We ran a dielectric-dependent hybrid with spin–orbit coupling on a β-Ga2O3/β-(Al0.75In0.25)2O3 heterostructure on a (001) β-(Al0.75In0.25)2O3 substrate (remark: this method failed a lab check: barrier for holes) and found that its hole barrier from the first layer into the second is 0.256 eV. When an AlAsP (P content 50%)/ZnS heterostructure on a (110) GaP₀.₉₃₇₅Sb₀.₀₆₂₅ substrate is calculated with HSE06 with spin–orbit coupling, the hole barrier from the first layer into the second is 1.005 eV, the calculated first layer's gap is 1.866 eV and the calculated second layer's gap is 3.140 eV. When a LaAl₀.₅Sc₀.₅O₃/NaNbO₃ heterostructure on a (001) LaAl₀.₅Sc₀.₅O₃ substrate is calculated with a dielectric-dependent hybrid with spin–orbit coupling, the hole barrier from the first layer into the second is -0.039 eV, the calculated first layer's gap is 6.399 eV and the calculated second layer's gap is 3.411 eV. We ran a dielectric-dependent hybrid with spin–orbit coupling on a β-(Al₀.₃₇₅Ga₀.₆₂₅)₂O₃/β-Al₀.₂₅In₀.₅Ga₁.₂₅O₃ heterostructure on a (010) β-Ga₂O₃ substrate (remark: this method failed a lab check: barrier for holes) and found that its hole barrier from the first layer into the second is -0.100 eV. When a Hg₀.₁₂₅Zn₀.₈₇₅Se₀.₆₂₅Te₀.₃₇₅/In₀.₀₆₂₅Al₀.₁₈₇₅Ga₀.₇₅As₀.₃₇₅P₀.₀₆₂₅Sb₀.₅₆₂₅ heterostructure on a (110) InP substrate is calculated with HSE06 with spin–orbit coupling, the hole barrier from the first layer into the second is -0.746 eV, the calculated first layer's gap is 1.499 eV and the calculated second layer's gap is 0.972 eV. We ran HSE06 with spin–orbit coupling on an AlGaN (Al content 12.5%)/In₀.₀₆₂₅Al₀.₈₁₂₅Ga₀.₁₂₅N heterostructure on a (0001) GaN substrate (remark: this method failed a lab check: barrier for holes) and found that its hole barrier from the first layer into the second is 0.348 eV. When a HgZnSe (Hg content 50%)/GaAs heterostructure on a (110) In₀.₂₅Ga₀.₇₅As substrate is calculated with HSE06 with spin–orbit coupling, the hole barrier from the first layer into the second is -0.428 eV, the calculated first layer's gap is 0.827 eV and the calculated second layer's gap is 0.948 eV. When K0.5Na0.5Ta0.5Sb0.5O3/La0.5Bi0.5Al0.5Ga0.5O3 on La0.5Bi0.5Al0.5Ga0.5O3(001) is calculated with a dielectric-dependent hybrid with spin–orbit coupling, the hole barrier from the first layer into the second is -1.029 eV, the calculated first layer's gap is 5.469 eV and the calculated second layer's gap is 4.052 eV.